LDA predicts that PdNiCuIn in I-4m2 has a N(E) within ~0.2 eV of EF of 0.310 states/eV per atom and an average Fermi velocity of 8.138 10⁵ m/s.
r²SCAN with HSE06 band edges gives Mg_Y in Y₂O₂Te in I4/mmm, no. 139 (remark: further charges may be stable) an acceptor level (0/1-) above Ev of 0.37 eV and an acceptor level (0/1-) below Ec of 1.28 eV.
r²SCAN gives Ti₂Y₂Ge₂C in I4/mmm, no. 139 an interband part of Im ε(ω) at a photon energy of 3 eV of 12 and an interband part of Im ε(ω) at a photon energy of 5 eV of 8.3.
r²SCAN gives Pt₂Eu in Fd3̄m, no. 227 an ε1 at 633 nm of -4.4 and an imaginary part of the dielectric function at 633 nm of 27.
r²SCAN gives Mg₂Ca in P6₃/mmc, no. 194 a r2SCAN resistivity of a square wire of width 8 nm at 300 K of 27.6 uOhm cm and a phonon-limited resistivity–density product at 300 K of 21.1 μΩ cm g/cm³.
r²SCAN+rVV10 predicts that melt-quenched amorphous Al–Sr–O (33 at.% Al, 8.8 at.% Sr and 58.2 at.% O) (remark: a learned potential made the glass; this method failed its lab check; its conductivities tend to be low) has an Allen–Feldman thermal conductivity κAF at 300 K of 1.02 W/mK and a thermal diffusivity (300 K) of 0.462 mm²/s.
r²SCAN predicts that PdHf₄C₃ in R3̄m, no. 166 has a ħω_p (intraband, unscreened) of 3.18 eV, a minimum Drude plasma frequency over polarization directions of 2.65 eV, an energy of the lowest plasmon mode of 17.90 eV, a solar absorptance of an opaque sample of 47 %, a visible transmittance T_vis at a film thickness of 10 nm of 31 % and a hyperbolic spectral bandwidth Δ(ħω) of 0.00 eV.
r²SCAN gives Zn₂Ba₃Si₄ in C2/m, no. 12 an electron-phonon coupling strength of 0.28, a partial λ of the lowest three phonon branches relative to λ_tot of 10 %, a superconducting transition temperature of 0.00 K, a Tc^aniso of 0.00 K, a phonon-enhanced Sommerfeld coefficient of 6.7 mJ/(K² mol of formula units) and a spin-summed Fermi-level DOS of 0.25 per eV per atom.
GGA-PBEsol gives Al₃PAsSb in P3m1, no. 156 a volume of 24.0 Å3/atom.
r²SCAN gives AlZn₆Ag in P4/mmm, no. 123 a D(EF) of 0.30 per eV per atom.
r²SCAN+rVV10 gives ZrCu₄Te₄ in I4̄2m, no. 121 (evaluated at temperature T = 600 K) a third- to second-order force ratio F3/F2 in percent at classical thermal displacements of 27, a Γ_4ph as a percentage of Γ_total for heat-carrying phonons of 17 and a tunnelling contribution as a percentage of thermal conductivity of 8.
r²SCAN gives Pd₅ZrAs in P4/mmm, no. 123 a ħω_p (intraband, unscreened) of 2.83 eV, a solar absorptance of an opaque sample of 44 %, a visible transmittance T_vis at a film thickness of 10 nm of 15 %, a hyperbolic spectral bandwidth Δ(ħω) of 0.00 eV and a mean imaginary part of the interband dielectric function from 800 to 2500 nm of 28.
HSE gives Sn_Ga (site 2 of 2) in ordered Ga₀.₅Al₀.₅Sb in R3m, no. 160 (1/8 substitution) a calculated largest energy gap near the Fermi level of 0.716 eV and a calculated energy gap between occupied and unoccupied states of 0.000 eV.
r²SCAN gives Rb2AuCuS2 in C2/m a volume of 31.9 Å3/atom.
r²SCAN+rVV10 predicts that Fr3Cu3Ta2S8 in C2 has a hull distance of 0.0 meV per atom, a ρ of 5.54 g/cc and a formation energy per atom including spin-orbit coupling of -1.143 eV/atom.
r²SCAN gives TiNdLiO₄ in P4/nmm, no. 129 an averaged Li self-IFC of 66 N/m, an averaged Nd self-IFC of 219 N/m, an averaged Ti self-IFC of 455 N/m and an averaged O self-IFC of 195 N/m.